## rock-salt GeS in Fm-3m
PBE+SOC results
unit cell volume: 160.6 Å³
number of atoms in the cell: 8

## GaAlP₂ in P3m1
PBE results
unit-cell volume: 83.45 Å³
number of formula units Z: 1

## Cr4C3N in Pmm2
r2SCAN results
unit-cell volume: 64.80 Å³
number of formula units Z: 1

## CaMgSeS in Amm2
PBEsol results
cell volume V (16 atoms): 374.3 Å³

## Ta₅W₄Co in P4/mmm
PBEsol results
unit cell volume: 160.3 Å³
number of formula units Z: 1

## L10 NiFe
SevenNet-l3i5 (machine-learned potential) results
conventional cell volume (2 atoms): 22.52 Å³
volume per atom: 11.26 Å³

## Ti₃V₂N₃ in I4/mmm
r2SCAN results
unit-cell volume (16 atoms): 168.6 Å³

## Ti₂ZrNi₄Sb₄ in I4̄2m
r2SCAN results
unit cell volume (22 atoms): 416.0 Å³

## Ag4SnSb in P4mm
HSE06 results
unit-cell volume (Z = 1): 125.5 Å³

## NdPt in Pnma
r2SCAN results
volume of the unit cell: 192.4 Å³
number of formula units Z: 4

## In₂AlSe₄ in P4̄2c
PET-OMat-S (machine-learned potential) results
volume of the unit cell: 423.9 Å³
number of atoms in the cell: 14

## ScRhPdCu in Pmmm
r2SCAN+D3(BJ)-ATM results
unit cell volume (4 atoms): 58.01 Å³

## FeOsO₄ in I4₁md
r2SCAN+U results
volume of the conventional unit cell: 255.6 Å³
number of atoms in the cell: 24

## W₃TiSi₅ in Cm
LDA results
cell volume (18 atoms): 249.9 Å³

## HfMo₇S₁₆ in Cm
r2SCAN+D4 results
volume of the unit cell: 883.7 Å³
number of atoms in the cell: 48

## Cu3Al3SiSe8 in P-4
PBEsol results
cell volume V: 327.1 Å³
number of atoms in the cell: 15

## Cu3MoO6 in P1
r2SCAN results
volume of the conventional unit cell: 111.6 Å³
number of formula units Z: 1

## Zr3PtGa5 in P-62m
PBEsol results
cell volume (Z = 1): 154.2 Å³

## PbZn₇S₇Se in P3m1
optB88-vdW results
unit cell volume: 355.7 Å³
number of formula units Z: 1

## MgZrRhZn in F4̄3m
rSCAN results
volume of the unit cell (Z = 4): 268.7 Å³
volume per atom: 16.80 Å³

## Rb₃TaTe₄ in I4̄3m
PBEsol results
unit cell volume: 661.7 Å³
number of formula units Z: 2

## In₂AlGaAs₄ in Pm
PBE results
cell volume: 211.8 Å³
number of formula units Z: 1

## ordered PbZr₀.₇₅Ti₀.₂₅O₃ in I4mm
r2SCAN results
cell volume V (40 atoms): 568.4 Å³

## AlIn₂P₂As in I4̄m2
PET-OMAD-S (machine-learned potential) results
volume of the conventional unit cell: 293.5 Å³
number of formula units Z: 2